Simulation summary

orthorhombic YP3N6 (space group Fdd2) | HSE06 | cell volume 1003 Å³ | number of formula units Z 8
Cu5O4F (space group Cmmm) | r²SCAN | cell volume (40 atoms) 470.8 Å³
monoclinic Na2Si3O7 (space group C2/c) | r²SCAN | cell volume (Z = 4) 486.7 Å³ | volume per atom 10.14 Å³
tetragonal Zr4CN (space group I-4m2) | r²SCAN | cell volume (Z = 2) 203.4 Å³ | volume per atom 16.95 Å³
InAl2N3 (space group Cmc21) | HSE06 | cell volume 283.2 Å³ | number of atoms in the cell 24
cubic In3GaBi4 (space group P-43m) | PET-MAD-S 1.6 (machine-learned potential) | cell volume 294.4 Å³ | number of atoms in the cell 8
tetragonal KInH4 (space group I4_1/a) | r2SCAN+rVV10 | cell volume (24 atoms) 389.5 Å³ | volume per atom 16.23 Å³
trigonal MgZn7O8 (space group P3m1) | HSE06 | cell volume 190.7 Å³ | number of atoms in the cell 16 | volume per atom 11.92 Å³
orthorhombic Mn2Fe3Co6Ge (space group Immm) | PET-OMat-S (machine-learned potential) | cell volume 281.8 Å³ | number of formula units Z 2
trigonal HgMg3SeTe3 (space group P3m1) | r²SCAN | cell volume 258.2 Å³ | number of atoms in the cell 8
InSnSb (space group P3m1) | MACE-MPA-0 (machine-learned potential) | cell volume 90.24 Å³ | number of formula units Z 1 | volume per atom 30.08 Å³
monoclinic Ta2Nb2Pt (space group Cm) | PBEsol | cell volume 170.2 Å³ | number of atoms in the cell 10
tetragonal RuCuAl4 (space group I422) | optB88-vdW | cell volume (12 atoms) 190.0 Å³
Ag3MnSc3Se8 (space group R-3m) | r²SCAN | cell volume (hexagonal axes) 1030 Å³ | number of atoms in the cell 45
stannite Cu2HgSiTe4 | OFR2 | cell volume (16 atoms) 438.0 Å³ | volume per atom 27.37 Å³
Tl2Mn3Se4 (space group Ibam) | r²SCAN | cell volume (36 atoms) 950.8 Å³